Simulation summary

Q: What does r²SCAN shifted to the HSE06 gap give for Sr₃Ca₂(PO₄)₃F (P1)?
A: The zero-frequency electronic refractive index is 1.64, the ε_inf is 2.69, the index of refraction n for 589 nm light is 1.65, the birefringence in the long-wavelength limit is 0.002, the refractive-index anisotropy at 589 nm is 0.002 and the Abbe coefficient is 76.

Task: estimate the r²SCAN+rVV10 result for Mn₂SeBr₂ (R3̄m).
Answer: m*_DOS (electrons) 5.7 m_e, effective conduction band density of states (300 K) 3.4e+20 cm^-3, energy offset of the next same-spin conduction band 0.88 eV, valence-band hole effective mass 1.2 m_e, valence band DOS mass 2.7 m_e and hole effective density of states (Nv) at 300 K 1.1e+20 cm^-3